Calculated properties

r2SCAN gives a (11-20) slab of trigonal ZrNbCGe [P-3m1] (6.5 Å thick film) a surface energy σ of 2.2 J m-2.